| Compound | Symmetry | Method | Result |
|---|---|---|---|
| Y2Th4SnSe12 | Pm | r2SCAN+rVV10 | unit-cell volume 487.3 Å³; number of formula units Z 1; volume per atom 25.65 Å³ |
| Sc2NiAs | Amm2 | r2SCAN | unit-cell volume (8 atoms) 141.2 Å³ |